DFT results

- CuMnO2 in C2/m, start: r²SCAN: G0W0@r2SCAN QP gap E_g from r2SCAN-based G0W0 1.61 eV, smallest direct QP gap between same-spin bands from single-shot GW on r2SCAN 1.83 eV, splitting between majority- and minority-spin conduction band minima in r²SCAN-based G0W0 0.00 eV, exchange splitting of the valence band maximum from G₀W₀ on top of r²SCAN 0.00 eV
- Ti5Te4(110) (I4/m) on HfSiO4(110) (I41/amd): r2SCAN+rVV10 (remark: this method failed a lab check: work of separation) ideal work of separation (W_sep) 0.411 J m-2
- SnPtSe4 in P2/m: r2SCAN and r2SCAN+rVV10 high-frequency dielectric constant ε_∞ 13.1, ionic permittivity 4.65, refractive index 3.62, linear birefringence 0.590, sub-bandgap reflectance 0.322, electronic polarizability 27.3 Å³ per formula unit
- Zn17Sc2 in R-3m: r2SCAN meta-GGA average net Bader charge per Sc atom 1.53 e, average net Bader charge per Zn atom -0.18 e
- Sn4Pt2Pd in R-3m: PBEsol + SOC phonon energy at 50% accumulation of the 77 K electrical resistivity 8.1 meV
- NiTlO3 in Pnma: HSE06 hybrid DFT theoretical single-spin-channel band gap 2.26 eV
- Co2LaBP in I4mm, neutral V_La, 25-site supercell: DFT (PBEsol) D(E) averaged from about 0.4 eV below to about 0.4 eV above E_F 0.596 states/eV per atom
- Mg2SrN2 in P-3m1, Fe_Mg: r2SCAN with HSE06 band edges 0–0 transition energy for hole capture starting from charge state 0 1.91 eV, relaxation energy E_rel (hole capture, initial charge 0) 1.00 eV, average phonon energy for hole capture in charge state 0 35 meV, S (Huang–Rhys, lower bound) for h⁺ capture at q = 0 29.0, classical activation barrier to radiationless hole capture at a centre of charge 0 0.21 eV, PL band maximum ħω_max for radiative capture of a VBM hole in charge state 0 0.91 eV
- FeN3H9F3 in P21/c: r2SCAN+U+rVV10 shifted to the HSE06 gap direct absorption edge (α = 1 μm⁻¹) 4.66 eV, theoretical E_onset − E_g 0.69 eV, direct absorption edge (α = 10 μm⁻¹) 5.43 eV, linear absorption coefficient (direct transitions, 589 nm) 0.00 per μm, η_max of an ideal 0.5 μm thick solar cell (direct transitions only) 0.0 %
- BaRh6Sb4 in P-6m2: r2SCAN meta-GGA real part of the dielectric function at 633 nm 4.0, imaginary part of the relative permittivity at 633 nm 22
- P63/mmc C(0001) on Pbcn AlTaO4(010): r2SCAN+rVV10 (remark: this method failed a lab check: work of separation) ideal work of separation (W_sep) 0.396 J m-2
- Ba2CaUO6 in Fm-3m: mTASK (remark: doubtful) m_h* (harmonic average over directions) 1.584 m_e